First-principles data

- GeSb2 [P-3m1]: r²SCAN+rVV10, from the Fermi surface ⟨ħω_p⟩ 10.82 eV